Simulation summary

(Mg₀.₈₈₁Ni₀.₁₁₉)₂Si (space group Fm3̄m), random substitutional alloy by r²SCAN (remark: The cell didn't keep the structure that is given, since its atoms moved up to 1.0 Å from their sites, so its values are those of a distorted form) → heat of mixing 108.5 meV atom⁻¹, interaction parameter Ω 1.552 eV per shared site, spin magnetisation per atom 0.02 μB/atom, theoretical density 2.35 g/cm^3, excess volume relative to Vegard's law 0.2 %
RuAlGa (Ga fraction 0.267) (space group Pm3̄m), random substitutional alloy by r²SCAN → heat of mixing -4.9 meV atom⁻¹, interaction parameter Ω -0.050 eV per shared site, theoretical density 8.70 g/cm^3, excess volume relative to Vegard's law 0.0 %